First-principles data

Crystal; Symmetry; System; Functional; Remark; Result
Mg₂GeSiN₄; No. 82; -; PET-OMAD-S+D3(BJ) (machine-learned potential); -; "Hill-averaged shear modulus GH 83.71 GPa; modulus of elasticity (Hill average) 215.5 GPa; elastic constant C11 281.5 GPa; elastic constant C12 101.8 GPa; elastic constant C13 148.6 GPa; elastic constant C33 179.6 GPa"
TiCrAlC; No. 186; -; r²SCAN; -; (ρλ)_max (worst transport axis) 75.5 ×10⁻¹⁶ Ω m²
CaZn₂P₂; No. 164; -; r²SCAN; -; "density 4.08 g cm⁻³; energy relative to competing phases -105 meV atom⁻¹; cohesive energy 3.21 eV per atom"
La₂SiO₅(100) [P2₁/c]/ZrO₂(001) [P4₂/nmc] heterojunction; -; -; r²SCAN+rVV10 with HSE06 band edges; -; "VBO (La₂SiO₅ − ZrO₂) 0.99 eV; CBO (La₂SiO₅ − ZrO₂) 1.54 eV"
MgAg₂MnO₄; No. 10; neutral Ag_Mn defect, 32-atom supercell, referenced to the pure elements; r²SCAN; -; formation energy E_f 6.79 eV
Ti₄InGeN₂; No. 187; -; GGA-PBEsol; -; "DOS near EF (about ±0.2 eV) 0.528 states/eV per atom; Hill-averaged shear modulus GH 91.20 GPa; modulus of elasticity (Hill average) 231.2 GPa; elastic constant C11 263.1 GPa; elastic constant C12 101.2 GPa; elastic constant C13 122.8 GPa"
Sr₅Si₂I₂; No. 64; -; r²SCAN+rVV10; -; "mean Sr Bader volume 22.7 Å³; mean Si Bader volume 48.6 Å³; mean I Bader volume 57.6 Å³"
Tb₃WO₆(BO₃); No. 173; Oᵢ defect, at the allowed chemical potentials that minimize its formation energy; r²SCAN with HSE06 band edges; -; "formation energy E_f of the defect with charge +2 for a Fermi level at the top of the valence band 0.55 eV; formation energy E_f of the defect with charge +1 for a Fermi level at the top of the valence band 1.19 eV; formation energy E_f of the defect with charge 0 for a Fermi level at the top of the valence band 2.31 eV; formation energy E_f of the defect with charge -1 for a Fermi level at the top of the valence band 5.40 eV; formation energy E_f of the defect with charge -2 for a Fermi level at the top of the valence band 8.16 eV"
Ag₂Te₄O₁₁; No. 2; -; r²SCAN; -; "mean Ag Bader volume 18.3 Å³; mean Te Bader volume 11.8 Å³; mean O Bader volume 12.8 Å³"
Ti₃SbN; No. 74; -; r²SCAN; -; "G-modulus 51 GPa; E-modulus 139 GPa"
Ba2HoInSe5; Cmc21; -; r²SCAN+rVV10; 4f levels left out; "E_hull 0.0 meV atom⁻¹; density 5.93 g cm⁻³"
La3ZnAlS7; P63; -; r²SCAN; signs depend on the cell's orientation; "r33^el -0.14 pm/V; r13^el 0.28 pm/V; r51^el 0.30 pm/V; r41^el 0.00 pm/V"
K₂CdGeSe₄; -; thin film exposing the (100) face, ca. 8 Å thick, in the ordered crystal's own setting, outermost Se sites occupied by S; GGA-PBEsol; -; electron affinity χ 3.89 eV
LaOI/MoSTe heterobilayer; -; -; r²SCAN+rVV10; -; "adhesion energy 13.0 meV/Å²; interlayer spacing 3.94 Å; dipole-induced potential step at the interface -0.0405 eV"
Pd₆AgAs; No. 12; -; r²SCAN; -; "Pd 4d orbital occupancy per atom 9.3; occupied Pd 4d band center relative to the Fermi level -2.53 eV; Ag 4d orbital occupancy per atom 9.8; occupied Ag 4d band center relative to the Fermi level -4.33 eV; As 4s orbital occupancy per atom 1.6; occupied As 4s band center relative to the Fermi level -12.00 eV"
Sc₅Ru₄Rh; No. 123; -; r²SCAN; -; "volume-specific absorption cross-section σ_abs/V of a small sphere in H₂O (400–700 nm) 15 μm²/μm³; volume-specific absorption cross-section σ_abs/V of a small sphere in H₂O (700–1350 nm) 10 μm²/μm³"